[r²SCAN] Hf2ZrCN2 (space group P-3m1): formation energy per atom = -1.70 eV/atom
[r2SCAN+rVV10] N1 O1 U1 (space group R-3m): V/N = 12.6 Å³ per atom
[r²SCAN] Al1 Si1 Ti1 (space group Cmcm): formation energy per atom = -0.50 eV/atom
[r2SCAN+U] Ce1 Cs2 I6 Sr1 (space group C2/m) (remark: the magnetic order is undecided): magnetic moment per atom = 0.20 μ_B/atom